[PBEsol] Pb3Ge2Si (space group Imm2, No. 44): Debye temperature derived from elastic moduli = 180.5 K
[r2SCAN] Zr6C3O2 (space group C2/m, No. 12): Debye temperature derived from elastic moduli = 574.7 K